Calculated properties

Ti4Nb2C3N3 (space group No. 6) was studied in GGA-PBEsol, where its unit cell volume (Z = 1) equals 120.1 Å³. In4Al2PSb5 (space group No. 156) was studied in GGA-PBEsol, where its unit cell volume equals 373.6 Å³, its number of atoms in the cell equals 12 and its volume per atom equals 31.13 Å³. Sc3Co2Al (space group No. 227) was studied in r²SCAN, where its volume of the unit cell equals 1625 Å³ and its number of formula units Z equals 16. NbWN2Cl2 (space group No. 8) was studied in PBE+D3(BJ), where its conventional cell volume equals 180.9 Å³ and its number of formula units Z equals 2. Within MS2, RbLi2As (space group R-3m) is found to have a unit cell volume (hexagonal axes, 12 atoms) of 304.5 Å³. Within PET-MAD-S 1.6 (machine-learned potential), Y2Sc2CSb2 (space group No. 139) is found to have a conventional cell volume of 316.0 Å³ and a number of atoms in the cell of 14. Cs2ThH2S4 (space group No. 2) was studied in r²SCAN, where its cell volume V (Z = 1) equals 260.7 Å³. Within GGA-PBEsol, Mg2PbHg3Se3Te3 (space group Cm) is found to have a unit cell volume (24 atoms) of 761.0 Å³.